Computed values

Formula	Symmetry	Theory	Remark	Ratio of bulk to shear moduli (K/G)	Longitudinal elastic wave velocity (v_l) [km s⁻¹]	Transverse sound velocity [km s⁻¹]	Mean acoustic wave velocity [km s⁻¹]	θ_D [K]	Amorphous limit of the lattice thermal conductivity [W m⁻¹ K⁻¹]
Hf3Ir2Sn3	P-62m, no. 189	DFT (r2SCAN)	metallic, and in good metals electrons carry most of the heat	2.33	4.17	2.18	2.44	268	0.65
C18H12Dy2O14	P-1, no. 2	r2SCAN+rVV10	-	2.55	4.48	2.27	2.55	345	1.0
LaYNiRh	Amm2	DFT (r2SCAN)	metallic, and in good metals electrons carry most of the heat	3.54	3.81	1.73	1.95	207	0.52
CaLa2In3	P-3m1, no. 164	DFT (r2SCAN)	metallic, and in good metals electrons carry most of the heat	2.02	3.58	1.96	2.18	209	0.43
Ti5NbIr2	P-4m2, no. 115	DFT (r2SCAN)	metallic, and in good metals electrons carry most of the heat	3.56	5.23	2.36	2.66	316	0.88
Y3RuPd2	P4/mmm, no. 123	DFT (r2SCAN)	metallic, and in good metals electrons carry most of the heat	2.53	4.49	2.29	2.56	278	0.67
SrCaSn2As2	P4mm, no. 99	r2SCAN+rVV10	metallic, and in good metals electrons carry most of the heat	1.74	4.02	2.29	2.55	249	0.52
Pr9Ga4	I4/m	DFT (r2SCAN)	metallic, and in good metals electrons carry most of the heat	2.06	3.33	1.81	2.02	193	0.40
Mg2ZnBi2	P3m1	r2SCAN+rVV10	-	2.64	3.14	1.58	1.77	177	0.40
CsTmP4O12·6H2O	C2/c, no. 15	DFT (r2SCAN)	-	1.85	4.19	2.35	2.61	350	1.0
Ba3As2O6	P-1, no. 2	DFT (r2SCAN)	-	2.28	3.97	2.09	2.33	261	0.64
Ca9O2F14	P-3, no. 147	DFT (r2SCAN)	-	2.26	6.54	3.45	3.85	470	1.3
ZnB9N	R-3m	DFT (r2SCAN)	-	1.33	11.3	6.92	7.64	1147	3.6
LaNiP2	I-4m2	DFT (r2SCAN)	metallic, and in good metals electrons carry most of the heat	1.59	5.96	3.48	3.86	435	1.0
Ba2P6O17	P2_1, no. 4	DFT (r2SCAN)	-	1.54	4.27	2.52	2.79	343	0.88
rhombohedral PdAl	-	DFT (r2SCAN)	metallic, and in good metals electrons carry most of the heat	2.32	5.82	3.05	3.41	418	1.1
AgCu2O4	P-1, no. 2	DFT (r2SCAN)	metallic, and in good metals electrons carry most of the heat	2.87	4.23	2.06	2.32	298	0.87
CaLa2CrO6	P-1	r2SCAN+U	-	3.20	5.90	2.77	3.12	394	1.1
Y2Ni2Al	Immm, no. 71	DFT (r2SCAN)	metallic, and in good metals electrons carry most of the heat	2.59	5.04	2.55	2.86	320	0.80
SrPd(PO4)2	C2/c, no. 15	DFT (r2SCAN)	-	1.77	5.80	3.29	3.66	467	1.3
Ca2AlF7	Pnma, no. 62	DFT (r2SCAN)	-	3.71	5.84	2.60	2.93	374	1.1
Ta5GaB2	I4/mcm, no. 140	DFT (r2SCAN)	metallic, and in good metals electrons carry most of the heat	1.51	5.54	3.28	3.64	446	1.1
La2FePtO6	P-1	r2SCAN+U	-	4.78	4.96	2.00	2.27	290	0.92
AuTiF6	P-1	r2SCAN+U+rVV10	-	2.62	2.92	1.47	1.65	205	0.57